Simulation summary

compound & space group & method & result \\
\hline
Na7Lu8PdS16 & C2/m & HSE06 hybrid DFT & cell volume 1382 Å³; number of formula units Z 2 \\
AuMn$_{2}$RhSb$_{2}$ & P-4m2 & DFT-LDA & unit cell volume 114.0 Å³; number of atoms in the cell 6; volume per atom 19.01 Å³ \\
Cd$_{12}$GeHg$_{5}$S$_{12}$Se$_{6}$ & Cm & r2SCAN+rVV10 & unit cell volume 1895 Å³; number of atoms in the cell 72 \\
CaPtSn & P-62m & r2SCAN meta-GGA & volume of the unit cell 198.6 Å³; number of atoms in the cell 9; volume per atom 22.07 Å³ \\